DFT results

Crystal	Space group	Theory	Result
Sc3Ge2	P4/mbm, No. 127	DFT (r2SCAN)	shear modulus 58 GPa; Young's modulus 144 GPa
Ag4IBrCl2	I-4, No. 82	r2SCAN+rVV10	mean electron effective mass 0.27 m_e